* Ge3Si9N16 (space group P-6), B on Si's site: the study of a defect (r²SCAN, against HSE06's band edges, with one trapped carrier's self-interaction removed) ΔEf of the defect at midgap under optimal growth conditions for its formation 1.33 eV
* K2MnI5(100) surface (space group I4mm), slab thickness = 12.5 Å: HSE mean NN distance 2.970 angstrom, height difference between the highest and lowest nuclei in the film 11.77 angstrom, minimum distance between any two atoms 2.705 angstrom
* BaFe2P4 (space group I4/mmm), double counting: fixed, bands: pbesol, kelvin: 600: PBEsol+DMFT at 600 K with a fixed double counting share of the density of states projected onto magnetic ions at the poorer gap edge in dynamical mean-field theory (0 if there is no gap or a wide band sets it) 0.00 %
* Ca6Mg2Cu3Ag (space group I4mm): r²SCAN near-Fermi-level density of states (DOS, window half-width ≈ 0.4 eV) 0.694 states/eV per atom, highest Gamma-point phonon wavenumber of the calculated cell 208.3 1/cm, mixing enthalpy with respect to P4/mmm Ca3MgAg2 and P4/mmm Ca3MgCu2 4.015 meV/atom
* Ga2SbAs (space group I-42d), point defect As_Ga: r²SCAN+rVV10 with HSE06 band edges no. of unpaired electrons for defect charge +2 0.00, no. of unpaired electrons for defect charge +1 1, no. of unpaired electrons for defect charge 0 0.00
* cesium thiocyanate (space group Pnma): r²SCAN+rVV10 F_vib(50 K) 70 meV/atom, F_vib(100 K) 64 meV/atom, F_vib(200 K) 41 meV/atom, F_vib(298 K) 9 meV/atom, F_vib(600 K) -124 meV/atom, F_vib(1000 K) -355 meV/atom
* TaTi3 (space group I4/mmm): rSCAN formation energy per atom 0.1 eV per atom
* LaYCo3 (space group Cmcm): r²SCAN number of 3d electrons per cobalt atom in filled states 7.8, centroid of the occupied Co 3d PDOS (EF = 0) -2.32 eV
* CsKRb2Mg4Bi4 (space group I4mm): PET-OMat-S (machine-learned potential) lowest optical-branch frequency at the BZ center (negative for an imaginary mode) 46.06 1/cm
* PtNi3Si2 (space group P-6m2): HSE computed VBM–CBM gap 0.0 eV
* KCu2SnF8 (space group P-1): r²SCAN+U Cu quadrupolar coupling magnitude 36.2 MHz, highest-frequency Cu NQR line 20.8 MHz, zz component of the Sn electric-field-gradient tensor in its principal axis system -3.59 ×10²¹ V/m², EFG asymmetry (Sn) 0.93
* Ba5Ta2O10 (space group Cmc21): r²SCAN (remark: has imaginary modes; without LO-TO splitting) ω_max(Γ) 802 1/cm